DFT results

| Compound | Space group | Method | Result | lab value |
|---|---|---|---|---|
| CaLaMg2 | P4/mmm | r²SCAN | E_hull 28 meV/atom; cohesive energy 2.45 eV per atom; N(EF) 0.92 per eV per atom; bare electronic specific heat coefficient γ 8.64 mJ/(mol K²); crystallographic density Dx 2.98 g/cm^3 | - |
| filled skutterudite CePt4Ge12 | - | r²SCAN | E_hull 16 meV/atom; cohesive energy 4.71 eV per atom; N(EF) 0.60 per eV per atom; bare electronic specific heat coefficient γ 23.8 mJ/(mol K²); crystallographic density Dx 9.21 g/cm^3; formation energy per atom including spin-orbit coupling -0.395 eV per atom | Sommerfeld coefficient = 86 mJ/(mol K²) (filled skutterudite, polycrystal, normal state, specific heat) |
| Tl2Mn2VTe6 | No. 12 | r2SCAN+rVV10 | E_hull 45 meV/atom; cohesive energy 3.29 eV per atom; N(EF) 0.46 per eV per atom; bare electronic specific heat coefficient γ 12.0 mJ/(mol K²); crystallographic density Dx 6.83 g/cm^3; formation energy per atom including spin-orbit coupling -0.405 eV per atom | - |
| La4CoInSn | No. 63 | r²SCAN | E_hull 96 meV/atom; cohesive energy 4.18 eV per atom; N(EF) 0.75 per eV per atom; bare electronic specific heat coefficient γ 12.32 mJ/(mol K²); crystallographic density Dx 6.32 g/cm^3; formation energy per atom including spin-orbit coupling -0.454 eV per atom | - |
| Pd8Al2Se | No. 12 | r²SCAN | E_hull 28 meV/atom; cohesive energy 4.39 eV per atom; N(EF) 0.39 per eV per atom; bare electronic specific heat coefficient γ 10.1 mJ/(mol K²); crystallographic density Dx 9.76 g/cm^3 | - |
| Rb2TmTe3O12 | No. 166 | r²SCAN | E_hull 22 meV/atom; N(EF) 0.32 per eV per atom; bare electronic specific heat coefficient γ 13.5 mJ/(mol K²); crystallographic density Dx 5.36 g/cm^3; total moment (4f moments not included) 1 μB per formula unit; formation energy per atom including spin-orbit coupling -1.616 eV per atom | - |
| Hf4Cr4Si7 | No. 139 | r²SCAN | E_hull 16 meV/atom; cohesive energy 5.36 eV per atom; N(EF) 0.49 per eV per atom; bare electronic specific heat coefficient γ 17.1 mJ/(mol K²); crystallographic density Dx 8.33 g/cm^3; formation energy per atom including spin-orbit coupling -0.560 eV per atom | - |
| La4AuSeS2 | P2/m | r2SCAN+rVV10 | E_hull 52 meV/atom; cohesive energy 5.66 eV per atom; N(EF) 0.79 per eV per atom; bare electronic specific heat coefficient γ 14.96 mJ/(mol K²); crystallographic density Dx 6.85 g/cm^3; formation energy per atom including spin-orbit coupling -1.978 eV per atom | - |
| Nb2Zn3Ga | No. 166 | r²SCAN | E_hull 3 meV/atom; cohesive energy 3.66 eV per atom; N(EF) 0.48 per eV per atom; bare electronic specific heat coefficient γ 6.72 mJ/(mol K²); crystallographic density Dx 8.41 g/cm^3 | - |
| CuMn2CrO6 | No. 1 | r2SCAN+U | E_hull 38 meV/atom; N(EF) 0.08 per eV per atom; bare electronic specific heat coefficient γ 2.0 mJ/(mol K²); crystallographic density Dx 5.41 g/cm^3 | - |
| Y6InSi2Se3 | C2/m | r2SCAN+rVV10 | E_hull 100 meV/atom; cohesive energy 5.29 eV per atom; N(EF) 0.34 per eV per atom; bare electronic specific heat coefficient γ 9.6 mJ/(mol K²); crystallographic density Dx 5.18 g/cm^3 | - |
| In2Ti3Se6 | No. 2 | r²SCAN | E_hull 53 meV/atom; cohesive energy 4.16 eV per atom; N(EF) 0.21 per eV per atom; bare electronic specific heat coefficient γ 5.4 mJ/(mol K²); crystallographic density Dx 5.26 g/cm^3 | - |
| MgPd4Au | Cmmm | r²SCAN | E_hull 1 meV/atom; cohesive energy 3.96 eV per atom; N(EF) 0.58 per eV per atom; bare electronic specific heat coefficient γ 8.16 mJ/(mol K²); crystallographic density Dx 11.57 g/cm^3; formation energy per atom including spin-orbit coupling -0.378 eV per atom | - |
| Y5InSe4 | No. 87 | r2SCAN+rVV10 | E_hull 0.0 meV/atom; cohesive energy 5.29 eV per atom; N(EF) 0.32 per eV per atom; bare electronic specific heat coefficient γ 7.6 mJ/(mol K²); crystallographic density Dx 5.83 g/cm^3 | - |
| LaRuIr2Ga4 | No. 166 | r²SCAN | E_hull 77 meV/atom; cohesive energy 5.08 eV per atom; N(EF) 0.36 per eV per atom; bare electronic specific heat coefficient γ 6.88 mJ/(mol K²); crystallographic density Dx 10.85 g/cm^3; formation energy per atom including spin-orbit coupling -0.593 eV per atom | - |
| MoMn2 | P63/mmc | r²SCAN | E_hull 99 meV/atom; cohesive energy 3.93 eV per atom; N(EF) 0.75 per eV per atom; bare electronic specific heat coefficient γ 5.28 mJ/(mol K²); crystallographic density Dx 8.42 g/cm^3 | - |